Calculated properties

r2SCAN+rVV10 gives P63/mcm Zr5Si3(10-10) on P-4m2 HgCdTe2(100) [zincblende (110)] a minimum atom–atom distance between film and substrate of 2.88 Å and an interface dipole potential step ΔV of -0.89 eV.

r2SCAN+rVV10 gives GaGeTe(0001) with a Ni(111) overlayer a minimum atom–atom distance between film and substrate of 2.64 Å and an interface dipole potential step ΔV of 0.93 eV.

r2SCAN+rVV10 predicts that LaBO3(100) with a Ni3Sn4(100) overlayer has a minimum atom–atom distance between film and substrate of 1.93 Å.

r2SCAN+rVV10 predicts that WS2(0001) with a TaSi2(0001) overlayer has a minimum atom–atom distance between film and substrate of 2.57 Å and an interface dipole potential step ΔV of -0.07 eV.